Calculated properties

Within LDA, NiAs-type nickel sulphide is found to have a volume of the unit cell (Z = 2) of 49.60 Å³. Within PBEsol, PdCuAl2 (P4/mmm) is found to have a unit-cell volume (4 atoms) of 54.07 Å³. Hf3ZrS8 (R-3m) was studied in SevenNet-l3i5+D3(BJ) (machine-learned potential), where its volume of the conventional unit cell (hexagonal axes) equals 797.6 Å³ and its number of formula units Z equals 3. Within PET-OMat-S (machine-learned potential), Mo2NiPd11Zn2 (#139) is found to have a cell volume (Z = 2) of 473.4 Å³. CsLi2TeCl (I4mm) was studied in LDA, where its cell volume equals 264.1 Å³ and its number of formula units Z equals 2. Within PBEsol, gallium(II) oxide (GaO) (#44) is found to have a unit cell volume of 122.7 Å³, a number of atoms in the cell of 8 and a volume per atom of 15.33 Å³. Within MACE-MPA-0 (machine-learned potential), dicobalt carbide (Co2C) (#58) is found to have a unit cell volume of 54.89 Å³, a number of atoms in the cell of 6 and a volume per atom of 9.149 Å³. Within r2SCAN+U+rVV10, CeFe2Br8 (#12) is found to have a volume of the unit cell (Z = 2) of 701.8 Å³. Y4P3Sb (#65) was studied in HSE06, where its conventional cell volume equals 390.2 Å³, its number of formula units Z equals 2 and its volume per atom equals 24.39 Å³. Within MACE-MPA-0 (machine-learned potential), NaAgO (#160) is found to have a unit-cell volume (hexagonal axes, 36 atoms) of 578.4 Å³ and a volume per atom of 16.07 Å³. Within PBEsol+D3(BJ), SrMg2As2 (#139) is found to have a volume of the unit cell (Z = 2) of 226.1 Å³. Within PBEsol+D3(BJ), AuS (P63/mmc) is found to have a conventional cell volume (4 atoms) of 70.79 Å³. BaDyCuTe3 (#63) was studied in r2SCAN, where its cell volume equals 754.6 Å³, its number of atoms in the cell equals 24 and its volume per atom equals 31.44 Å³. TaZrN (P31m) was studied in r2SCAN, where its cell volume equals 130.6 Å³, its number of atoms in the cell equals 9 and its volume per atom equals 14.51 Å³. AgSn2Sb (#160) was studied in PET-OMAD-S (machine-learned potential), where its unit cell volume (hexagonal axes) equals 310.9 Å³ and its number of atoms in the cell equals 12. TlKS (#62) was studied in r2SCAN, where its unit cell volume (Z = 4) equals 366.0 Å³. Li2CdSi (P-6m2) was studied in SCAN, where its cell volume V equals 71.99 Å³ and its number of formula units Z equals 1. Within r2SCAN, BaPbLaF7 (#44) is found to have a volume of the unit cell of 318.0 Å³ and a number of formula units Z of 2. Within r2SCAN, W4CrGaB2 (I4/mcm) is found to have a unit cell volume of 394.9 Å³ and a number of atoms in the cell of 32. Within MACE-MPA-0+D3(BJ) (machine-learned potential), Al2MoO6 (#136) is found to have a volume of the conventional unit cell (18 atoms) of 176.6 Å³. C7H9CuNO7P2 (#2) was studied in r2SCAN+rVV10, where its unit cell volume (54 atoms) equals 487.6 Å³. Within PET-OMat-S (machine-learned potential), MoSi3C4 (#215) (remark: not the ground state) is found to have a volume of the unit cell of 89.97 Å³, a number of formula units Z of 1 and a volume per atom of 11.25 Å³. Sn3S2Se3Te (Cm) was studied in PBE+D3(BJ), where its cell volume V (18 atoms) equals 463.6 Å³. Within r2SCAN+rVV10, CsSbO3 (#148) is found to have a unit cell volume (hexagonal axes) of 555.3 Å³ and a number of atoms in the cell of 30. In2Al3Sb5 (#119) was studied in HSE06, where its unit cell volume equals 629.8 Å³ and its number of formula units Z equals 2. Within r2SCAN, LiNb3O2N2 (#194) is found to have a volume of the conventional unit cell (16 atoms) of 162.2 Å³. CsTl3F4 (#6) was studied in r2SCAN+rVV10, where its unit cell volume equals 536.9 Å³ and its number of atoms in the cell equals 24. KIr(HF2)F4 (#1) was studied in r2SCAN, where its unit-cell volume (Z = 1) equals 128.7 Å³. Within rev-vdW-DF2, VPtSe2Te2 (P3m1) is found to have a volume of the unit cell (Z = 1) of 140.0 Å³ and a volume per atom of 23.33 Å³. WNb3 (#123) was studied in r2SCAN, where its unit-cell volume equals 69.42 Å³ and its number of atoms in the cell equals 4. Within r2SCAN+U, Th2S3-type dititanium trioxide is found to have a unit-cell volume (20 atoms) of 184.8 Å³ and a volume per atom of 9.240 Å³. Within HISS, SnGe3Pb6 (#119) is found to have a unit cell volume of 684.6 Å³ and a number of formula units Z of 2.